FeCu3Al4 (P4/mmm) was studied in r2SCAN, where its volume of the conventional unit cell equals 100.7 Å³, its number of atoms in the cell equals 8 and its volume per atom equals 12.59 Å³.